crystal  symmetry  method  result
VRu$_2$Be  Fm-3m  r2SCAN  conventional cell volume (Z = 4) 193.8 Å³; volume per atom 12.11 Å³
CuNiCl$_3$  Cmcm  PBE  conventional cell volume (Z = 4) 531.8 Å³